Computed values

Compound; Space group; Functional; Formation energy [eV per atom]
NbMo3Se5Te3; P3m1; r2SCAN+D3(BJ); -0.61